In3RuIr2Mg3 (P-62m) by PBEsol+DMFT → electronic specific-heat coefficient γ 13.113 mJ/(mol K²)
AlNi4Y2Si3 (P-4m2), +1.6% biaxial strain in (001), no Poisson relaxation by PBEsol+DMFT → electronic specific-heat coefficient γ 14.58 mJ/(mol K²)
Co2N (Pnnm) by PBEsol+DMFT → electronic specific-heat coefficient γ 14.751 mJ/(mol K²)
Co3CrV2Ta6 (Immm) by PBEsol+DMFT → electronic specific-heat coefficient γ 37.06 mJ/(mol K²)
Hf2ZrNi (P4/mmm) by PBEsol+DMFT → electronic specific-heat coefficient γ 8.696 mJ/(mol K²)
VRuCoIn (P4mm) by PBEsol+DMFT → electronic specific-heat coefficient γ 21.984 mJ/(mol K²)
In12NiCo (I4/mmm) by PBEsol+DMFT → electronic specific-heat coefficient γ 20.17 mJ/(mol K²)
NiAgS2 (P63/mmc), (11-20)-oriented surface, 5.0 Å slab by PBEsol+DMFT → electronic specific-heat coefficient γ 4.260 mJ/(mol K²)